Simulation summary

* orthorhombic Mo3NiB3 in Cmcm: r²SCAN crystal density 8.78 g/cm³, energy relative to the most stable decomposition products -3 meV atom⁻¹, E_coh 6.24 eV per atom, DOS at the Fermi level 0.35 per eV per atom
* cubic CaZnSi in F-43m: HSE06 crystal density 3.48 g/cm³
* Sc2AlSi2 in Immm: r²SCAN crystal density 3.29 g/cm³, energy relative to the most stable decomposition products 11 meV atom⁻¹, E_coh 4.92 eV per atom, DOS at the Fermi level 0.47 per eV per atom
* Co6Pt in R-3: r²SCAN maximum local moment m_max 2.00 μB, J_s 1.68 T, magnitude of the spin polarisation P at the Fermi energy 72 %, energy of the lowest non-ferromagnetic order relative to the ferromagnetic state 199 meV per magnetic atom
* orthorhombic Fe2Co3Pt in Cmmm, -3% uniaxial deformation along [001]: PBE magnetization M 1.83 μB per atom
* tetragonal ScAu2 in I4/mmm: CHGNet 0.3.0 (machine-learned potential) cell volume per atom 19.1 Å^3/atom
* orthorhombic ZnSb2 in Pna2_1: r2SCAN, of the electrons alone, at long wavelengths n_max − n_min 0.102, optical index n 3.580
* orthorhombic CsNiO2 in Cmce: r²SCAN maximum local moment m_max 1.68 μB, J_s 0.00 T, energy of the lowest non-ferromagnetic order relative to the ferromagnetic state -142 meV per magnetic atom